Simulation summary

| Compound | Symmetry | Theory | Result |
|---|---|---|---|
| hexagonal Ti3Pt2CoAl3 | P-62m | r2SCAN+rVV10 | unit-cell volume 134.4 Å³; number of atoms in the cell 9; volume per atom 14.94 Å³ |
| bcc Mg | - | GGA-PBE | unit-cell volume (2 atoms) 45.52 Å³ |
| Na10CaPdSc4In2O16 | P-1 | r2SCAN+rVV10 | unit-cell volume 420.6 Å³; number of formula units Z 1 |
| CdAlBO4 | I-4 | r2SCAN meta-GGA | unit-cell volume (14 atoms) 158.3 Å³ |
| ScGaBr6 | P312 | r2SCAN+D4 | unit-cell volume 237.7 Å³; number of formula units Z 1 |
| eta-Ta2N3 | - | GGA-PBEsol | unit-cell volume 196.2 Å³; number of atoms in the cell 20; volume per atom 9.810 Å³ |
| trigonal TiZrMo4N6 | P3m1 | GGA-PBE | unit-cell volume (12 atoms) 124.4 Å³ |
| orthorhombic Mn3ReAu4Ga8 | Fmm2 | MACE-MPA-0 (machine-learned potential) | unit-cell volume 1046 Å³; number of atoms in the cell 64; volume per atom 16.34 Å³ |
| Pu2RuAg | P4/mmm | GGA-PBE | unit-cell volume (Z = 2) 173.7 Å³ |
| trigonal Ta2N | P-31m | PET-OMAD-S (machine-learned potential) | unit-cell volume (Z = 3) 117.9 Å³ |
| rhombohedral TlAgPb2Cl6 | R3 | r2SCAN+rVV10 | unit-cell volume (hexagonal axes) 899.4 Å³; number of formula units Z 3 |
| cubic Rb | Fm-3m | rev-vdW-DF2 | unit-cell volume 343.5 Å³; number of atoms in the cell 4; volume per atom 85.87 Å³ |
| tetragonal Fe2CoPt2Ni | P4mm | GGA-PBEsol | unit-cell volume (Z = 1) 74.91 Å³ |
| triclinic Sn2SiSF6 | P1 | r2SCAN+rVV10 | unit-cell volume (Z = 1) 167.4 Å³ |
| K2SiH6 | P-3m1 | GGA-PBEsol | unit-cell volume 107.0 Å³; number of atoms in the cell 9; volume per atom 11.89 Å³ |
| Al4N3As | Cm | GGA-PBEsol | unit-cell volume (16 atoms) 208.4 Å³ |
| hexagonal CaO | P63/mmc | DFT-LDA | unit-cell volume 63.23 Å³; number of formula units Z 2; volume per atom 15.81 Å³ |
| ScPt3Ga3 | R-3 | r2SCAN meta-GGA | unit-cell volume (hexagonal axes) 694.9 Å³; number of atoms in the cell 42; volume per atom 16.55 Å³ |
| ZrWAg2S4 | P3m1 | PET-OMat-S+D3(BJ) (machine-learned potential) | unit-cell volume 147.9 Å³; number of atoms in the cell 8 |
| orthorhombic Zn3SeTe2 | Pmm2 | rev-vdW-DF2 | unit-cell volume (Z = 2) 329.3 Å³ |
| Mn5Si3-type Zr5Si3 | P63/mcm | r2SCAN meta-GGA | unit-cell volume (16 atoms) 308.6 Å³ |
| tetragonal SmScNi2Pb | P42/mnm | GGA-PBE | unit-cell volume 392.0 Å³; number of atoms in the cell 20 |
| trigonal GaSbNP | P3m1 | r2SCAN-L | unit-cell volume (Z = 2) 153.4 Å³ |
| hexagonal HfTiOS | P63mc | mBEEF | unit-cell volume (8 atoms) 103.8 Å³; volume per atom 12.97 Å³ |
| monoclinic InGaTe2S | Cm | rVV10 | unit-cell volume (20 atoms) 599.7 Å³; volume per atom 29.99 Å³ |
| Hf2Zr2GaSi | C2 | HISS | unit-cell volume 234.3 Å³; number of formula units Z 2 |
| trigonal Pt3SSe2Te3 | P3m1 | r2SCAN+D3(BJ) | unit-cell volume 201.5 Å³; number of formula units Z 1 |
| trigonal AgPt | P3m1 | MACE-MPA-0 (machine-learned potential) | unit-cell volume 66.43 Å³; number of formula units Z 2 |
| tetragonal Hg4SSeTe2 | P-42m | DFT-LDA | unit-cell volume 231.8 Å³; number of formula units Z 1 |
| TaNb2CrN2 | P4/nmm | GGA-PBEsol | unit-cell volume 143.3 Å³; number of atoms in the cell 12 |
| C22F14 | P21/c | r2SCAN+D3(BJ) | unit-cell volume (72 atoms) 770.4 Å³; volume per atom 10.70 Å³ |
| tetragonal SrSc2S4 | I422 | PET-MAD-S 1.6+D3(BJ) (machine-learned potential) | unit-cell volume (14 atoms) 354.2 Å³ |